## Y2RuZn16 (space group R3m)
r²SCAN results
perceptual lightness L*: 82
a* value: 0.00
b* (CIELAB color): 4
chroma (C*ab): 4

## CaPd2GaSi (space group P4/nmm)
r²SCAN results
perceptual lightness L*: 87
a* value: -1
b* (CIELAB color): 9
chroma (C*ab): 9

## tetragonal MgIn12Bi3 (space group P4/mmm, no. 123)
r²SCAN results
perceptual lightness L*: 92
a* value: 0.00
b* (CIELAB color): 0.00
chroma (C*ab): 0.00

## NbRh2 (space group Cmmm)
r²SCAN results
perceptual lightness L*: 83
a* value: 2
b* (CIELAB color): 0.00
chroma (C*ab): 2